| crystal | symmetry | case | experiment | theory | remark | result |
|---|---|---|---|---|---|---|
| Li4PdGaO6 | C2 | - | - | r2SCAN | - | μ_0M_s 0.11 T; spin polarisation at the Fermi level -97 % |
| Zn2Si2AsP2Sb | P1 | - | - | r2SCAN | - | effective mass of electrons 0.26 m_e |
| La2MoO6 | I4_1/acd, No. 142 | - | - | r2SCAN | - | average on-site force constant of La 196 N/m; average on-site force constant of Mo 884 N/m; average on-site force constant of O 203 N/m |
| ScAlV2O6 | P1, No. 1 | - | - | r2SCAN+U and HSE06 | signs depend on the cell's orientation | piezoelectric modulus d11 2.2 pC/N; piezoelectric modulus d12 -1.9 pC/N; piezoelectric modulus d13 -0.6 pC/N; piezoelectric modulus d14 4.2 pC/N; piezoelectric modulus d15 5.0 pC/N; piezoelectric modulus d16 -3.4 pC/N |
| CuPt-ordered Ga2AsP | R3m, No. 160 | calculated at 300 K | - | r2SCAN | - | frequency at which the normalised accumulated lattice thermal conductivity reaches 50% 58 cm⁻¹; frequency at which the normalised accumulated lattice thermal conductivity reaches 90% 115 cm⁻¹ |
| In4AlSb5 | I-4m2, No. 119 | - | - | r2SCAN | - | minimum optical phonon frequency ω_min at the Γ point (imaginary modes negative) 36.65 cm⁻¹ |
| V4CoPt5 | Pmmm, No. 47 | - | - | r2SCAN | - | magnitude of the V spin magnetic moment with spin-orbit coupling 1.16 μB; magnitude of the Co spin magnetic moment with spin-orbit coupling 1.92 μB |
| wurtzite GaP | - | under an applied pressure of 1.5 GPa | GaP (zincblende, F-43m) at ambient pressure: static permittivity = 11 (300 K) | r2SCAN | - | static εr 11 |